First-principles data

r2SCAN gives nickel ruthenium selenide (NiRuSe4) in P21/c a rms displacement along one axis at 0 K (Ni) of 0.044 Å, a rms displacement along one axis at 0 K (Ru) of 0.031 Å and a rms displacement along one axis at 0 K (Se) of 0.036 Å.
r2SCAN predicts that barium calcium vanadium oxide (BaCa2V2O8) in R-3 has a rms displacement along one axis at 0 K (Ba) of 0.039 Å, a rms displacement along one axis at 0 K (Ca) of 0.051 Å, a rms displacement along one axis at 0 K (V) of 0.039 Å and a rms displacement along one axis at 0 K (O) of 0.061 Å.